| formula | space group | theory | interband imaginary permittivity ε″ at 3 eV | interband imaginary permittivity ε″ at 5 eV |
|---|---|---|---|---|
| hexagonal Ca-Pt-Al compound CaPt2Al3 | P6/mmm, #191 | r2SCAN meta-GGA | 6.8 | 6.2 |